First-principles data

Hole transport in ramsdellite titanium dioxide (Pnma) was studied in r2SCAN with spin–orbit coupling, where its highest power factor normalised by the relaxation time at room temperature with a Seebeck coefficient of magnitude no less than 100 microvolts per K equals 11 ×10¹⁰ W/(m K² s).

Within r2SCAN with spin–orbit coupling, negative charge carriers (e⁻) in CaCd2Sb2 (P-3m1) (remark: The undoped crystal's own electrons and holes change the coefficient by 10 μV/K or more up to 10¹⁸ per cm³ at 600 K and up to 10¹⁹ at 900 K, and the second set's often at heavier doping and lower temperature too. Those values hang on the gap, and on giving electrons and holes the same relaxation time. r2SCAN usually makes a gap too narrow. HSE06 gives these bands a gap of 0.56 eV) is found to have a highest power factor normalised by the relaxation time at room temperature with a Seebeck coefficient of magnitude no less than 100 microvolts per K of 13 ×10¹⁰ W/(m K² s).

Within r2SCAN with spin–orbit coupling, negative charge carriers (e⁻) in magnesium hexafluoroantimonate (MgSb2F12) (P-1) is found to have a maximum PF/τ at room temperature of 3.6 ×10¹⁰ W/(m K² s), a maximum PF/τ at 600 K of 9.8 ×10¹⁰ W/(m K² s) and a maximum PF/τ at 900 K of 17 ×10¹⁰ W/(m K² s).

Hole transport in CdBeS2 (Pmc2_1) was studied in HSE06 with spin–orbit coupling, where its maximum PF/τ at room temperature equals 5.7 ×10¹⁰ W/(m K² s), its maximum PF/τ at 600 K equals 17 ×10¹⁰ W/(m K² s) and its maximum PF/τ at 900 K equals 34 ×10¹⁰ W/(m K² s).

Negative charge carriers (e⁻) in Ag3PSe4 (I-42m) was studied in r2SCAN with spin–orbit coupling (remark: The undoped crystal's own electrons and holes change the coefficient by 10 μV/K or more up to 10¹⁸ per cm³ at 900 K, and the second set's often at heavier doping and lower temperature too. Those values hang on the gap, and on giving electrons and holes the same relaxation time. r2SCAN usually makes a gap too narrow. HSE06 gives these bands a gap of 1.29 eV), where its maximum PF/τ at room temperature equals 1.3 ×10¹⁰ W/(m K² s), its maximum PF/τ at 600 K equals 7.3 ×10¹⁰ W/(m K² s) and its maximum PF/τ at 900 K equals 19 ×10¹⁰ W/(m K² s).

Hole transport in Ag2HgSiSe2S2 (Fmm2) was studied in r2SCAN with spin–orbit coupling (remark: The undoped crystal's own electrons and holes change the coefficient by 10 μV/K or more up to 10¹⁸ per cm³ at 600 K and up to 10¹⁹ at 900 K, and the second set's often at heavier doping and lower temperature too. Those values, of which some even have their sign reversed, hang on the gap, and on giving electrons and holes the same relaxation time. r2SCAN usually makes a gap too narrow. HSE06 gives these bands a gap of 1.08 eV), where its maximum PF/τ at room temperature equals 8.4 ×10¹⁰ W/(m K² s), its maximum PF/τ at 600 K equals 21 ×10¹⁰ W/(m K² s) and its maximum PF/τ at 900 K equals 35 ×10¹⁰ W/(m K² s).